Compound & Space group & Functional & Result \\
\hline
IrVO4 & I41md & r2SCAN+U & theoretical density 8.28 g/cm3; decomposition energy (negative if stable) 39 meV/atom; N(E$_{F}$) 0.10 per eV per atom \\
Ca$_{2}$IrCu$_{3}$Ge$_{4}$ & No. 115 & r2SCAN meta-GGA & Drude plasma energy ħΩ_p 5.11 eV; rms Fermi velocity ⟨v_F²⟩^(1/2) 6.77 ×10⁵ m/s; bulk resistivity × electron mean free path 13.5 ×10⁻¹⁶ Ω m²; ω$_{p}$,min 3.14 eV; ω$_{p}$,max 5.85 eV; ρλ product along the best axis 10.3 ×10⁻¹⁶ Ω m² \\